| formula | symmetry | case | functional | remark | formation energy with the Fermi level at midgap [eV] |
|---|---|---|---|---|---|
| Cu3PS2Se2 | Pmn21, #31 | vacant sulfur site, in the growth that favours it most | r2SCAN with HSE06 band edges | - | 1.27 |
| SrMg3TiN4 | I41/a | Ti on Mg's site, site 16f at 0.02 0.41 0.06, in the growth that favours it most | r2SCAN with HSE06 band edges | further charges may be stable | -0.27 |
| hafnium vanadate (HfV2O7) | Pa-3, #205 | vacant oxygen site, site 24d at 0.06 0.7 0.41, in the growth that favours it most | r2SCAN with HSE06 band edges | further charges may be stable | 0.18 |
| IrO9V3 | C2/c, #15 | carbon on the oxygen site, site 8f at 0.1 0.39 0.91, in the growth that favours it most | r2SCAN with HSE06 band edges | further charges may be stable | 5.52 |
| P2S7 | P21/c | F on S's site, site 4e at 0.45 0.1 0.62, in the growth that favours it most | r2SCAN+rVV10 with HSE06 band edges | - | 1.32 |
| Cs3IO5 | Cmcm, #63 | fluorine on the oxygen site, site 8g at 0.19 0.75 0.25, in equilibrium with the phases into which the crystal would decompose | r2SCAN with HSE06 band edges | - | 1.25 |
| chalcopyrite Ga2AsP | I-42d | Ga vacancy, in the growth that favours it most | r2SCAN with HSE06 band edges | further charges may be stable | 2.43 |
| AsCu3S4 | I-42m, #121 | antisite arsenic on the copper sublattice, site 2a at 0 0 0, in the growth that favours it most | r2SCAN with HSE06 band edges | further charges may be stable | 2.30 |
| Ga2GeMgN4 | I-42m, #121 | vacant magnesium site, in the growth that favours it most | r2SCAN with HSE06 band edges | - | 5.65 |
| ordered Hf0.75Zr0.25O2 | P1, #1 | vacant zirconium site, in the growth that favours it most | r2SCAN with HSE06 band edges | - | 1.88 |
| AsRuV | F-43m, #216 | oxygen on the arsenic site, in the growth that favours it most | r2SCAN with HSE06 band edges | - | 5.28 |
| RhSF | P3m1 | Br on S's site, in the growth that favours it most | r2SCAN+rVV10 with HSE06 band edges | - | 1.37 |